Computed values

Task: estimate the r²SCAN+rVV10 result for C4H6CdO6 (space group P-1).
Answer: exfoliation energy without relaxing the layer 42.0 meV/Å², layer spacing in the crystal 2.99 Å and shortest contact between layers 1.64 Å

Task: estimate the HISS result for HgZn2SSe2 (space group Imm2).
Answer: volume 23.5 Å³/atom

Q: What does DFT (r2SCAN) give for ZrCu2Ag (space group Fm-3m) (remark: metallic, and in good metals electrons carry most of the heat)?
A: The bulk over shear modulus is 3.39, the longitudinal sound speed is 4.67 km/s, the transverse sound speed is 2.15 km/s, the mean sound speed is 2.42 km/s, the Debye temperature is 289 K and the minimum lattice thermal conductivity is 0.80 W/(m K).

Q: What does r²SCAN+rVV10 with HSE06 band edges give for MgAl2Se4 (0001)/UN2 (111)?
A: The valence offset (film less substrate) is -0.205 eV and the conduction offset (film less substrate) is 0.409 eV.

Task: estimate the r²SCAN+U shifted to the HSE06 gap result for RaMn2O4 (space group P21/m).
Answer: refractive index at long wavelengths 2.04, electronic permittivity 4.15, refractive index at 589 nm 2.09, birefringence at long wavelengths 0.246, birefringence at 589 nm 0.278 and Abbe number 25

Q: What does r²SCAN+rVV10 give for the He(i) defect in Nb5S2 (space group I4/mmm)?
A: The binding energy of one added He atom is -1.90 eV, the volume that one added He atom takes up is 33.0 Å³ and the change of the cell's net moment with one He atom added is 0.00 μB.

Task: estimate the r²SCAN + SOC result for holes in RbSb2(PO4)(SO4)2 (space group P-1).
Answer: highest power factor over relaxation time (300 K) 8.9 ×10¹⁰ W/(m K² s), highest power factor over relaxation time (600 K) 9.9 ×10¹⁰ W/(m K² s) and highest power factor over relaxation time (900 K) 11 ×10¹⁰ W/(m K² s)

Task: estimate the DFT (r2SCAN) result for SrGa4Sn4 (space group P42/nmc).
Answer: resistivity times mean free path along worst axis 23.8 ×10⁻¹⁶ Ω m²

Task: estimate the r²SCAN+rVV10 with HSE06 band edges result for a bilayer with W0.25Mo0.75Te2 on top of PtSe2 (remark: this method failed a lab check: barrier for holes).
Answer: hole barrier from the lower sheet into the upper -0.703 eV

Task: estimate the DFT (r2SCAN) result for Mo2GaC MAX phase.
Answer: elastic constant (C11) 312 GPa, elastic constant (C12) 104 GPa, elastic constant (C13) 177 GPa, elastic constant (C33) 312 GPa and elastic constant (C44) 137 GPa

Q: What does hybrid DFT (HSE06) give for MgBiO3 (space group R-3) (biaxial ε_∥ = -2%, (10-10) plane)?
A: The theoretical smallest direct gap is 2.548 eV, the energy relative to the unstrained cell is 8.685 meV/atom and the mean in-plane stress, positive in tension is -5.276 GPa.

Task: estimate the DFT (r2SCAN) result for Sb-121 Mossbauer data on GaSb4F13 (space group I-4).
Answer: isomer shift against InSb (Sb) -6.97 mm/s, quadrupole coupling (Sb) 16.05 mm/s, field gradient Vzz (Sb) -36.6 ×10²¹ V/m² and field gradient's asymmetry (Sb) 0.11

Task: estimate the DFT (r2SCAN) result for Sr2IrSn2 (space group C2/m).
Answer: shear modulus 23.7 GPa, Young's modulus 61.7 GPa, Poisson ratio 0.30, density 7.02 g/cm³, hydrostatic bulk modulus 50.6 GPa and universal anisotropy index 0.34

Task: estimate the DFT (r2SCAN) result for CrB-type CaSi (space group Cmcm).
Answer: highest phonon energy 47 meV

Task: estimate the hybrid DFT (HSE06) result for ZnAl2O4 spinel (space group Fd-3m) (ε_[110] = -2.25%, uniaxial).
Answer: lowest optical phonon at the zone centre (negative if imaginary) 193.0 cm⁻¹

Task: estimate the DFT (r2SCAN) result for the (101) surface of ThCr2Si2-type BaRu2As2 (space group I4/mmm) (ending in As over Ru).
Answer: surface energy 1.32 J/m2

Q: What does r²SCAN+rVV10 give for Rb4CuAuP2 (space group C2/m)?
A: The distance to the next valence band is 0.46 eV.

Task: estimate the DFT (r2SCAN) result for MgPd5Ag2 (space group I4/mmm).
Answer: formation energy -0.27 eV/atom

Task: estimate the r²SCAN + SOC result for electrons in In5As3Se3 (space group Pmm2) (remark: The undoped crystal's own electrons and holes change the coefficient by 10 μV/K or more up to 10¹⁸ per cm³ at 600 K and up to 10¹⁸ at 900 K, and the second set's often at heavier doping and lower temperature too. Those values hang on the gap, and on giving electrons and holes the same relaxation time. r2SCAN usually makes a gap too narrow. HSE06 gives these bands a gap of 0.85 eV).
Answer: highest power factor over relaxation time (300 K) 1.1 ×10¹⁰ W/(m K² s), highest power factor over relaxation time (600 K) 2.9 ×10¹⁰ W/(m K² s) and highest power factor over relaxation time (900 K) 5.4 ×10¹⁰ W/(m K² s)

Task: estimate the DFT (r2SCAN) result for Ba3In2Ge3 (space group Cmcm).
Answer: formation energy -0.61 eV/atom

Task: estimate the r²SCAN+rVV10 result for Ag3ThBr8 (space group R-3m).
Answer: magnetisation 0.033 T and spin polarisation at Fermi level -92 %

Q: What does hybrid DFT (HSE06) give for NiAl2O4 (space group Imma)?
A: The theoretical least direct gap is 5.06 eV.

Q: What does DFT (r2SCAN) give for a Cu2MnAl Heusler alloy(100) slab (space group Fm-3m) (terminated by half a plane of Cu, with MnAl beneath)?
A: The outer atoms move out from slab middle (Cu) is -0.20 Å.

Task: estimate the r²SCAN+rVV10 result for Cu2CdSnS4 (001) on top of PtP2 (100).
Answer: work of separation 0.978 J/m², shortest distance across 2.24 Å and interface dipole -0.275 eV